Simulation summary

With r2SCAN+U, we obtain for MnNpF6 (space group Fm-3m, cubic) a magnetic moment on the manganese atom of 4.24 Bohr magnetons and a magnetic moment on the neptunium atom of 2.65 Bohr magnetons.
With r2SCAN+U, we obtain for Tl2NpF6 (space group Cmcm, orthorhombic) a spin splitting between the valence band edges of 0.96 eV and an opposite-spin conduction band edge above the CBM of 0.61 eV.
With r2SCAN, we obtain for LaMnN2 (space group P1, triclinic) a shear modulus of 60.7 GPa, a tensile modulus of 157 GPa, a Poisson ratio (ν) of 0.29, a calculated density of 6.19 g/cm³, a bulk modulus of 125 GPa and a universal anisotropy of 0.09.
Calculations on the O-phase Ti2NbAl (010) surface with r2SCAN yield a surface energy of 2.19 J/m2.
With r2SCAN with HSE06 band edges, we obtain for a F self-interstitial (F_i) in CdPdF6 (space group R-3, rhombohedral) an unpaired electron count at charge +1 of 0.00, an unpaired electron count at charge 0 of 1 and an unpaired electron count at charge -1 of 0.00.
With HSE06+SOC, we obtain for p-type transport in 6R-PbI2 (space group R-3m, rhombohedral) a maximum PF/τ at 300 K of 24 ×10¹⁰ W/(m K² s), a maximum PF/τ at 600 K of 50 ×10¹⁰ W/(m K² s) and a maximum PF/τ at 900 K of 66 ×10¹⁰ W/(m K² s).
With LDA, we obtain for Li3Ga (space group Fm-3m, cubic) (-1.2% biaxial strain parallel to (110)) (remark: without LO-TO splitting) a highest-frequency Γ mode without LO–TO splitting of 444 cm-1.
Calculations on C20H14CuN10O14S4 (space group P-1, triclinic) with r2SCAN+SOC yield an orbital moment μL of Cu for spins parallel to [−0.04 −0.55 1] of 0.024 Bohr magnetons and an orbital moment μL of Cu for spins parallel to [1 −0.18 0.15] of 0.025 Bohr magnetons.
With r2SCAN+U, we obtain for NaTiP2O7 (space group P21/c) an EFG tensor eigenvalue Vzz for Na of -0.95 ×10²¹ V/m², a Na-site field-gradient asymmetry parameter of 0.23, a magnitude of the Na quadrupole coupling constant of 2.39 MHz, a highest zero-field quadrupole resonance frequency of the Na nuclei of 1.21 MHz, an EFG tensor eigenvalue Vzz for Ti of 8.40 ×10²¹ V/m² and a Ti-site field-gradient asymmetry parameter of 0.80.
Calculations on a-Co–Zr–Fe–B (41 at.% Co, 20 at.% Zr, 15 at.% Fe and 24 at.% B) with r2SCAN (remark: a learned potential made the glass; this method failed its lab check) yield a phonon contribution to the thermal conductivity at 300 K of 0.69 W m⁻¹ K⁻¹.
Calculations on MgMnP2O7 (space group P21/c) with r2SCAN+U yield a ⟨V_Bader⟩(Mg) of 5.1 Å3, a ⟨V_Bader⟩(Mn) of 10.4 Å3, a ⟨V_Bader⟩(P) of 2.7 Å3 and a ⟨V_Bader⟩(O) of 14.9 Å3.
Calculations on EuMgNiH4 (space group P213) with r2SCAN shifted to the HSE06 gap yield a 589 nm absorption coefficient due to k-conserving transitions of 0.00 per μm and a theoretical maximum power conversion efficiency of a 0.5 μm thick solar cell from direct absorption of 12.8 %.
With r2SCAN, we obtain for HfTi2 (space group P6/mmm, hexagonal) a shear modulus of 65 GPa and a tensile modulus of 161 GPa.
With r2SCAN, we obtain for the 193Ir Mössbauer parameters of Cs2KIrF6 (space group Fm-3m, cubic) an Ir isomer shift relative to Ir metal of -3.06 mm/s and a ΔEQ(Ir) of 0.00 mm/s.
With r2SCAN, we obtain for Y6ZnIn5 (space group Cmmm) a small-sphere absorption in water over the 400–700 nm range of 14 μm²/μm³ and a small-sphere absorption in water over the 700–1350 nm range of 3.3 μm²/μm³.
Calculations on La2ScAlO (space group P4/mmm, tetragonal) with r2SCAN yield a 450 nm reflectance of 57 %, a 550 nm reflectance of 53 %, a 633 nm reflectance of 52 % and a 650 nm reflectance of 51 %.
With r2SCAN+U, we obtain for Co2(OH)3Cl (space group C2/m, monoclinic) an RMS atomic displacement (H, a axis, 298 K) of 0.179 angstrom, a root mean square displacement (RMSD) of H along the crystallographic b axis at 298 K of 0.160 angstrom, an rms vibrational amplitude of hydrogen in the c direction at 298 K of 0.173 angstrom, an RMS atomic displacement (Cl, a axis, 298 K) of 0.101 angstrom, a root mean square displacement (RMSD) of Cl along the crystallographic b axis at 298 K of 0.116 angstrom and an rms vibrational amplitude of chlorine in the c direction at 298 K of 0.105 angstrom.
Calculations on Ti(N3)Cl3 (space group P-1, triclinic) with r2SCAN+rVV10 yield a phonon free energy at 50 K of 73 meV per atom, a phonon free energy at 100 K of 69 meV per atom, a phonon free energy at 200 K of 54 meV per atom, a phonon free energy at 298 K of 31 meV per atom, a phonon free energy at 600 K of -76 meV per atom and a phonon free energy at 1000 K of -273 meV per atom.
With PBEsol+DMFT, we obtain for Ca incorporated on the Mg sublattice (Ca_Mg) in Mg2MnO3 (space group C2/m, monoclinic) (1 out of 8) a largest paramagnetic-state d-shell local moment at long times of 4.852 Bohr magnetons and a maximum instantaneous local moment of a d shell of 4.867 Bohr magnetons.
With r2SCAN+rVV10 with HSE06 band edges, we obtain for Zr incorporated on the Tm sublattice (Zr_Tm) in TmOI (space group P4/nmm, tetragonal) an unpaired electron count excluding 4f shells at charge +1 of 0.00 and an unpaired electron count excluding 4f shells at charge 0 of 1.
Calculations on LuPt2Si (space group Pnma, orthorhombic) with r2SCAN yield a D(EF) of 0.34 per eV per atom.
Calculations on NiFeGaO4 (space group Imma, orthorhombic) with r2SCAN+U yield an average volume per atom of 10.3 Å³ per atom.
Calculations on CuCd2InS4 (space group Pmn21, orthorhombic) with DD-r2SCANH with spin-orbit coupling yield an offset of the lowest direct gap above the band gap computed with DD-r²SCANH of 0.00 eV.
Calculations on VMn3In2C2 (space group P3m1, trigonal) with r2SCAN yield a density of states within about 0.2 eV of the Fermi energy of 0.332 states/eV per atom, a spin polarization ratio near the Fermi energy of -50.33 % and a highest spin moment of any atom of 2.909 Bohr magnetons.